AgGeP (R3m, no. 160) by PET-OMat-S+D3(BJ) (machine-learned potential) -> unit cell volume (hexagonal axes) 195.3 Å³, number of atoms in the cell 9
Ta₂GeSeTe (P3m1, no. 156) by BEEF-vdW -> unit cell volume (Z = 1) 117.2 Å³
LaFe₂C₂ (I4/mmm, no. 139) by HISS -> unit cell volume (10 atoms) 120.9 Å³, volume per atom 12.09 Å³
Sr₅Co₁₆Si₈ (Cmmm, no. 65) by r2SCAN -> unit cell volume 1097 Å³, number of formula units Z 2, volume per atom 18.92 Å³
ZrTaRh2 (P4/mmm) by PBEsol -> unit cell volume (4 atoms) 65.31 Å³
TiCo5Pt4 (P4/mmm) by PBEsol -> unit cell volume (Z = 1) 129.4 Å³
zinc-blende SiC by BLYP -> unit cell volume (Z = 4) 85.84 Å³, volume per atom 10.73 Å³
KVO₂ (I4̄2d, no. 122) by r²SCAN+U -> unit cell volume 250.6 Å³, number of atoms in the cell 16